First-principles data

Bi3SbO7 (P-1, no. 2), point defect Sb_i, defect formation energy minimized over growth conditions
functional: r2SCAN with HSE06 band edges
E_f(q = +3, EF = E_VBM): -3.25 eV
E_f(q = +1, EF = E_VBM): 1.61 eV

ceria (CeO2) (Fm-3m), interstitial Fe, in the growth that favours it most
functional: r2SCAN with HSE06 band edges
remark: further charges may be stable
E_f(q = +4, EF = E_VBM): -5.16 eV
E_f(q = +3, EF = E_VBM): -4.25 eV
E_f(q = +2, EF = E_VBM): -2.82 eV

Ba2LaSbO6 (R-3, no. 148), point defect Mg_La, defect formation energy minimized over growth conditions
functional: r2SCAN with HSE06 band edges
E_f(q = 0, EF = E_VBM): 1.44 eV
E_f(q = -1, EF = E_VBM): 2.50 eV

Y4GeO8 (Pnma), Zr on Y's site, site 4c at 0.02 0.25 0.03, in the growth that favours it most
functional: r2SCAN with HSE06 band edges
remark: further charges may be stable
E_f(q = +1, EF = E_VBM): -2.85 eV

NaZnPO4 (P2_1/c, no. 14), point defect O_i, defect formation energy minimized over growth conditions
functional: r2SCAN with HSE06 band edges
E_f(q = +1, EF = E_VBM): 2.07 eV
E_f(q = 0, EF = E_VBM): 2.88 eV
E_f(q = -1, EF = E_VBM): 5.74 eV
E_f(q = -2, EF = E_VBM): 10.05 eV

KSi2P3 (C2/c), Dy on K's site, site 8f at 0.17 0.44 0.43, in the growth that favours it most
functional: r2SCAN with HSE06 band edges
remark: further charges may be stable
E_f(q = +2, EF = E_VBM): -0.08 eV
E_f(q = +1, EF = E_VBM): 1.54 eV

NaPr(SeO4)2 (P-1), Zr on Pr's site, in equilibrium with the phases into which the crystal would decompose
functional: r2SCAN with HSE06 band edges
E_f(q = +1, EF = E_VBM): -0.98 eV
E_f(q = 0, EF = E_VBM): 2.73 eV
E_f(q = -1, EF = E_VBM): 5.66 eV

coesite (SiO2) (C2/c), S on O's site, site 8f at 0.21 0.46 0.98, in the growth that favours it most
functional: r2SCAN with HSE06 band edges
remark: further charges may be stable
E_f(q = +2, EF = E_VBM): -0.97 eV
E_f(q = +1, EF = E_VBM): -0.49 eV
E_f(q = 0, EF = E_VBM): 1.22 eV

Ga2TeS2 (I4_1md, no. 109), point defect V_Te, defect formation energy minimized over growth conditions
functional: r2SCAN+rVV10 with HSE06 band edges
remark: further charges may be stable
E_f(q = +2, EF = E_VBM): 1.59 eV
E_f(q = +1, EF = E_VBM): 2.00 eV
E_f(q = 0, EF = E_VBM): 2.11 eV
E_f(q = -1, EF = E_VBM): 3.82 eV
E_f(q = -2, EF = E_VBM): 5.93 eV

GaAlO3 (R32, no. 155), point defect Mg_Al, defect formation energy minimized over growth conditions
functional: r2SCAN with HSE06 band edges
E_f(q = +1, EF = E_VBM): 2.23 eV
E_f(q = 0, EF = E_VBM): 2.27 eV
E_f(q = -1, EF = E_VBM): 3.46 eV

Ge2ON2 (Cmc2_1, no. 36), point defect Ge_N, at the chemical potentials of the host's decomposition phases
functional: r2SCAN with HSE06 band edges
E_f(q = 0, EF = E_VBM): 3.59 eV
E_f(q = -1, EF = E_VBM): 5.98 eV

Sr2CaO3 (P-3m1), interstitial Ca, in the growth that favours it most
functional: r2SCAN with HSE06 band edges
remark: further charges may be stable
E_f(q = +2, EF = E_VBM): -2.60 eV

CaAg2SiSe4 (I222, no. 23), point defect P_Si, defect formation energy minimized over growth conditions
functional: r2SCAN+rVV10 with HSE06 band edges
E_f(q = +1, EF = E_VBM): 1.07 eV
E_f(q = 0, EF = E_VBM): 1.35 eV
E_f(q = -1, EF = E_VBM): 1.38 eV

CuTiPSe5 (P-1, no. 2), point defect Nb_Ti, Wyckoff position 2i (0.23, 0.5, 0.5), at the chemical potential limit that most favours the defect
functional: r2SCAN+rVV10 with HSE06 band edges
E_f(q = +1, EF = E_VBM): 0.05 eV
E_f(q = 0, EF = E_VBM): 0.19 eV

ordered CdSe0.75S0.25 (Pmn2_1, no. 31), point defect Fe_Cd, Wyckoff position 2a at (0, 0.83, 0.48), chemical potentials most favourable to the defect
functional: r2SCAN+rVV10 with HSE06 band edges
E_f(q = +1, EF = E_VBM): -0.45 eV
E_f(q = 0, EF = E_VBM): 0.46 eV
E_f(q = -1, EF = E_VBM): 2.94 eV

BaB2Se6 (Cmce), S on Se's site, site 8f at 0 0.1 0.36, in the growth that favours it most
functional: r2SCAN with HSE06 band edges
remark: further charges may be stable
E_f(q = 0, EF = E_VBM): 0.11 eV

SrSnSi3O9 (P-6c2, no. 188), point defect V_O, Wyckoff 6k, (x, y, z) = (0.42, 0.29, 0.25), lowest defect E_f over the allowed chemical potential range
functional: r2SCAN with HSE06 band edges
remark: further charges may be stable
E_f(q = +2, EF = E_VBM): -2.23 eV
E_f(q = +1, EF = E_VBM): 0.66 eV
E_f(q = 0, EF = E_VBM): 2.84 eV

Cd3TeS2 (Fdd2, no. 43), point defect Te_i, defect formation energy minimized over growth conditions
functional: r2SCAN+rVV10 with HSE06 band edges
E_f(q = +2, EF = E_VBM): 1.09 eV
E_f(q = +1, EF = E_VBM): 1.34 eV

Hg4BeSe5 (I-4, no. 82), point defect Al_Be, defect formation energy minimized over growth conditions
functional: r2SCAN+rVV10 with HSE06 band edges
remark: Its formation energy is below zero at every Fermi level, so either the crystal takes up this defect in bulk, or a competing phase that would limit it isn't listed
E_f(q = +1, EF = E_VBM): -0.87 eV
E_f(q = 0, EF = E_VBM): -0.26 eV

brookite (TiO2), point defect O_i, defect formation energy minimized over growth conditions
functional: r2SCAN with HSE06 band edges
remark: further charges may be stable
E_f(q = -2, EF = E_VBM): 7.90 eV

BiCuW2O8 (P-1, no. 2), point defect Eu_Bi, defect formation energy minimized over growth conditions
functional: r2SCAN with HSE06 band edges
remark: further charges may be stable; Its formation energy is below zero at every Fermi level, so either the crystal takes up this defect in bulk, or a competing phase that would limit it isn't listed
E_f(q = 0, EF = E_VBM): -0.34 eV
E_f(q = -1, EF = E_VBM): 0.87 eV

ordered In0.25Al0.75P (P-43m, no. 215), point defect O_P, defect formation energy minimized over growth conditions
functional: r2SCAN with HSE06 band edges
remark: further charges may be stable
E_f(q = +1, EF = E_VBM): 1.44 eV
E_f(q = 0, EF = E_VBM): 3.02 eV
E_f(q = -1, EF = E_VBM): 4.42 eV

Al4SbAs3 (P-43m), interstitial H, in the growth that favours it most
functional: r2SCAN+rVV10 with HSE06 band edges
E_f(q = +1, EF = E_VBM): 1.18 eV
E_f(q = -1, EF = E_VBM): 2.45 eV

LaMg2NbN4 (Pmn2_1, no. 31), point defect Eu_La, defect formation energy minimized over growth conditions
functional: r2SCAN with HSE06 band edges
E_f(q = 0, EF = E_VBM): 0.44 eV
E_f(q = -1, EF = E_VBM): 2.51 eV